Calculated properties

CaZnF$_4$(112) [I4$_1$/a] with a TeO$_2$(110) [P4$_1$2$_1$2] overlayer; r2SCAN+rVV10 with HSE06 band edges; valence offset (film less substrate): 3.14 eV; conduction offset (film less substrate): -0.56 eV
InGaAs$_2$(100) [P-4m2] [zincblende (110)] with a CdS(110) [F-43m] overlayer; r2SCAN+rVV10 with dielectric-dependent hybrid r2SCAN band edges (remark: not checked against measurements); valence offset (film less substrate): -1.66 eV; conduction offset (film less substrate): 0.35 eV
SnO$_2$(100) [P4$_2$/mnm] with a ZrO$_2$(001) [P4$_2$/nmc] overlayer; r2SCAN+rVV10 with HSE06 band edges; valence offset (film less substrate): -0.247 eV; conduction offset (film less substrate): 2.59 eV
La$_2$O$_3$(0001) [P-3m1] with a PtS(101) [P4$_2$/mmc] overlayer; r2SCAN+rVV10 with HSE06 band edges; valence offset (film less substrate): 1.60 eV; conduction offset (film less substrate): -2.11 eV
Si(100) [Fd-3m] with a RuS$_2$(100) [Pa-3] overlayer; r2SCAN+rVV10 with HSE06 band edges; valence offset (film less substrate): -0.866 eV; conduction offset (film less substrate): -0.233 eV
cubic MnSe(100)/rhombohedral BaSnF6(10-10) interface; r2SCAN+rVV10 with HSE06 band edges; valence offset (film less substrate): 5.89 eV; conduction offset (film less substrate): 0.33 eV
GeTe(11-20) [R3m] with a KI(110) [Fm-3m] overlayer; r2SCAN+rVV10 with HSE06 band edges; valence offset (film less substrate): -1.82 eV; conduction offset (film less substrate): 2.19 eV